Computed values

According to r²SCAN, Ta3AlC (Cmcm, orthorhombic) has a cell volume (20 atoms) of 295.2 Å³ and a volume per atom of 14.76 Å³.

At the MACE-MPA-0+D3(BJ) (machine-learned potential) level, zinc thioaluminate (R3m, rhombohedral) shows a volume of the conventional unit cell (hexagonal axes, 42 atoms) of 803.8 Å³ and a volume per atom of 19.14 Å³.

According to r²SCAN, SrYIn2 (P4/mmm, tetragonal) has a cell volume (4 atoms) of 118.9 Å³.

At the r²SCAN level, Pt2FeIn (P4/mmm, tetragonal) shows a unit-cell volume of 63.48 Å³, a number of atoms in the cell of 4 and a volume per atom of 15.87 Å³.